Calculated properties

Formula, Symmetry, System, Theory, Calculated E_LUMO − E_HOMO [eV]
Pb2Bi2S3Po2, P-3m1, "neutral S-site vacancy (V_S) (next to 3 Bi and 3 Pb), 36 atoms/cell", DSH, 0.254